DFT results

At the DFT-r2SCAN level, La2Ni2Ir (Immm) shows a unit-cell volume of 196.9 Å³ and a number of atoms in the cell of 10.